SevenNet-l3i5 (machine-learned potential) gives Al2NiIr2Ti3Si (Amm2, No. 38) (remark: without LO-TO splitting) a top zone-centre optical mode of 364 cm⁻¹.